In0.375Al0.5625Ga0.0625N/GaN on ZnO(10−10) was studied in HSE06 + SOC, where its theoretical Eg(In₀.₃₇₅Al₀.₅₆₂₅Ga₀.₀₆₂₅N) equals 2.772 eV and its theoretical Eg(GaN) equals 3.047 eV.
the junction between Hg₀.₅Zn₀.₅S₀.₂₅Se₀.₇₅ and Zn₀.₇₅Cd₀.₂₅S₀.₆₂₅Te₀.₃₇₅, strained to ZnSe (001) was studied in HSE06 + SOC, where its theoretical Eg(Hg₀.₅Zn₀.₅S₀.₂₅Se₀.₇₅) equals 1.018 eV.
the junction between In₀.₂₅Al₀.₇₅N and In₀.₀₆₂₅Ga₀.₉₃₇₅N, strained to GaN (0001) was studied in HSE06 + SOC, where its theoretical Eg(In₀.₂₅Al₀.₇₅N) equals 3.569 eV and its theoretical Eg(In₀.₀₆₂₅Ga₀.₉₃₇₅N) equals 2.962 eV.
Within a dielectric-dependent hybrid + SOC, the junction between lanthanum lutetium oxide and Ba₀.₅Pb₀.₅HfO₃, strained to Ba₀.₅Pb₀.₅HfO₃ (001) is found to have a theoretical Eg(LaLuO₃) of 6.609 eV and a theoretical Eg(Ba₀.₅Pb₀.₅HfO₃) of 4.485 eV.
La0.5Y0.5LuO3/YLuO3 on LaInO3(001) was studied in a dielectric-dependent hybrid + SOC, where its theoretical Eg(La₀.₅Y₀.₅LuO₃) equals 6.419 eV and its theoretical Eg(YLuO₃) equals 6.228 eV.
the junction between In₀.₃₇₅Al₀.₆₂₅N and gallium nitride, strained to GaN (101̄0) was studied in HSE06 + SOC, where its theoretical Eg(In₀.₃₇₅Al₀.₆₂₅N) equals 2.911 eV and its theoretical Eg(GaN) equals 3.222 eV.
Within HSE06 + SOC, Si0.59375Ge0.40625/Si0.875Sn0.125 on Ge(001) is found to have a theoretical Eg(Si₀.₅₉₃₇₅Ge₀.₄₀₆₂₅) of 0.614 eV.